V₂Pd₃ (space group P2₁/m, monoclinic) by PBEsol => unit cell volume (10 atoms) 138.1 Å³, volume per atom 13.81 Å³
Rb₂SbF₅ (space group Cmcm, orthorhombic) by LDA => unit cell volume (Z = 4) 552.7 Å³, volume per atom 17.27 Å³
Mg₂Zn₃O₅ (space group Imm2, orthorhombic) by SevenNet-l3i5 (machine-learned potential) => volume of the conventional unit cell 246.9 Å³, number of formula units Z 2
TiPo (space group P6₃/mmc, hexagonal) by LDA => unit-cell volume 89.75 Å³, number of formula units Z 2, volume per atom 22.44 Å³
Al₄PAs₂Sb (space group I4̄, tetragonal) by GFN1-xTB (tight binding) => cell volume V 357.3 Å³, number of formula units Z 2
wurtzite InP (space group P63mc) by r²SCAN+D3(BJ) => unit-cell volume 101.5 Å³, number of formula units Z 2
Nb₃Te₄ (space group P6₃/m, hexagonal) by r²SCAN+rVV10 => unit-cell volume (Z = 2) 364.1 Å³
YAsO₄ (space group P6₂22, hexagonal) by HSE06 => volume of the unit cell (18 atoms) 410.5 Å³, volume per atom 22.81 Å³
CaCdAl₈O₁₄ (space group C2, monoclinic) by vdW-DF3-opt2 => cell volume (48 atoms) 600.3 Å³
Si7C (space group Cm) by r²SCAN => volume of the unit cell 278.2 Å³, number of formula units Z 2
Hf₄Co₂In₄Sn (space group P2/m, monoclinic) by r²SCAN => unit-cell volume (Z = 1) 218.5 Å³
CuInP₂Se₆ (space group P3̄1c, trigonal) by r²SCAN+rVV10 => unit cell volume 468.0 Å³, number of atoms in the cell 20, volume per atom 23.40 Å³
ScLa₂Zn₃ (space group P4/mmm, tetragonal) by LDA => unit cell volume (6 atoms) 131.9 Å³, volume per atom 21.98 Å³
RbTl₂TaS₄ (space group I4̄2m, tetragonal) by r²SCAN => conventional cell volume (Z = 2) 483.5 Å³
ordered W₀.₅Mo₀.₅Ni₃ (space group P6̄m2, hexagonal) by PBE => cell volume V (8 atoms) 95.74 Å³
In₃GaPAs₃ (space group Pmm2, orthorhombic) by r²SCAN => unit cell volume 210.2 Å³, number of formula units Z 1
Zr₂NiAl (space group P1̄, triclinic) by r²SCAN => unit cell volume (Z = 2) 143.1 Å³, volume per atom 17.89 Å³
Ga₃PAsSb (space group P3m1, trigonal) by PBEsol => volume of the unit cell 142.2 Å³, number of formula units Z 1, volume per atom 23.70 Å³
VMnGe (space group F-43m) by r²SCAN => cell volume 195.0 Å³, number of atoms in the cell 12
Al by PBEsol => volume of the conventional unit cell 64.54 Å³, number of atoms in the cell 4, volume per atom 16.14 Å³
fluorite-type LuH₂ by PBE => unit cell volume 126.3 Å³, number of atoms in the cell 12
Ni₉Au₂O₁₃ (space group Cm, monoclinic) by r²SCAN => unit cell volume (Z = 6) 1522 Å³, volume per atom 10.57 Å³
HfTaNb₂N₄ (space group P2/m, monoclinic) by LDA => volume of the conventional unit cell (8 atoms) 84.30 Å³
MgCd₂Se₃ (space group Cmc2₁, orthorhombic) by PET-OMAD-S (machine-learned potential) => unit cell volume (24 atoms) 659.4 Å³